{"formula": "Si62C38 glass (at.%, 2.430 g/cc)", "xc": "r2SCAN+rVV10", "remark": "a learned potential made the glass", "harmonic heat capacity (500 K) [J/(g K)]": 0.957, "harmonic heat capacity (600 K) [J/(g K)]": 1.00}
{"formula": "amorphous Hf79La21 oxide", "xc": "r2SCAN+rVV10", "remark": "a learned potential made the glass", "harmonic heat capacity (100 K) [J/(g K)]": 0.124, "harmonic heat capacity (150 K) [J/(g K)]": 0.181, "harmonic heat capacity (200 K) [J/(g K)]": 0.224, "harmonic heat capacity (250 K) [J/(g K)]": 0.256, "harmonic heat capacity (300 K) [J/(g K)]": 0.280, "harmonic heat capacity (400 K) [J/(g K)]": 0.309}
{"formula": "(SiO2)0.439(BaO)0.405(B2O3)0.156 glass", "xc": "r2SCAN+rVV10", "remark": "a learned potential made the glass", "harmonic heat capacity (100 K) [J/(g K)]": 0.225, "harmonic heat capacity (150 K) [J/(g K)]": 0.307, "harmonic heat capacity (200 K) [J/(g K)]": 0.373, "harmonic heat capacity (250 K) [J/(g K)]": 0.428, "harmonic heat capacity (300 K) [J/(g K)]": 0.474, "harmonic heat capacity (400 K) [J/(g K)]": 0.543}
{"formula": "(SiO2)0.833(GeO2)0.125(P2O5)0.042 glass", "xc": "r2SCAN+rVV10", "remark": "a learned potential made the glass; the cells have voids", "harmonic heat capacity (500 K) [J/(g K)]": 0.901, "harmonic heat capacity (600 K) [J/(g K)]": 0.960}
{"formula": "Sn11Ge24Te27Se38 glass (at.%)", "xc": "r2SCAN+rVV10", "remark": "a learned potential made the glass", "harmonic heat capacity (500 K) [J/(g K)]": 0.259, "harmonic heat capacity (600 K) [J/(g K)]": 0.260}
{"formula": "(ZnO)0.571(In2O3)0.161(SnO2)0.186(Ga2O3)0.081 glass", "xc": "r2SCAN+rVV10", "remark": "a learned potential made the glass", "harmonic heat capacity (500 K) [J/(g K)]": 0.490, "harmonic heat capacity (600 K) [J/(g K)]": 0.504}
{"formula": "ZrO2–HfO2 glass (64 mol% ZrO2, 36 mol% HfO2)", "xc": "r2SCAN+rVV10", "remark": "a learned potential made the glass", "harmonic heat capacity (100 K) [J/(g K)]": 0.144, "harmonic heat capacity (150 K) [J/(g K)]": 0.224, "harmonic heat capacity (200 K) [J/(g K)]": 0.287, "harmonic heat capacity (250 K) [J/(g K)]": 0.333, "harmonic heat capacity (300 K) [J/(g K)]": 0.367, "harmonic heat capacity (400 K) [J/(g K)]": 0.409}
{"formula": "Si58N42 glass (at.%, 2.467 g/cc)", "xc": "r2SCAN+rVV10", "remark": "a learned potential made the glass", "harmonic heat capacity (100 K) [J/(g K)]": 0.208, "harmonic heat capacity (150 K) [J/(g K)]": 0.370, "harmonic heat capacity (200 K) [J/(g K)]": 0.510, "harmonic heat capacity (250 K) [J/(g K)]": 0.624, "harmonic heat capacity (300 K) [J/(g K)]": 0.716, "harmonic heat capacity (400 K) [J/(g K)]": 0.845}
{"formula": "Ge15Te85 glass (at.%)", "xc": "r2SCAN+rVV10", "remark": "a learned potential made the glass", "harmonic heat capacity (500 K) [J/(g K)]": 0.207, "harmonic heat capacity (600 K) [J/(g K)]": 0.208}
{"formula": "Fe73Sc13B14 glass (at.%)", "xc": "r2SCAN", "remark": "a learned potential made the glass", "harmonic heat capacity (500 K) [J/(g K)]": 0.492, "harmonic heat capacity (600 K) [J/(g K)]": 0.499}
{"formula": "amorphous Sn76Mg18Ga6 oxide", "xc": "r2SCAN+rVV10", "remark": "a learned potential made the glass", "harmonic heat capacity (500 K) [J/(g K)]": 0.486, "harmonic heat capacity (600 K) [J/(g K)]": 0.503}
{"formula": "(SnO2)0.76(SiO2)0.24 glass", "xc": "r2SCAN+rVV10", "remark": "a learned potential made the glass", "harmonic heat capacity (100 K) [J/(g K)]": 0.168, "harmonic heat capacity (150 K) [J/(g K)]": 0.253, "harmonic heat capacity (200 K) [J/(g K)]": 0.321, "harmonic heat capacity (250 K) [J/(g K)]": 0.373, "harmonic heat capacity (300 K) [J/(g K)]": 0.414, "harmonic heat capacity (400 K) [J/(g K)]": 0.469}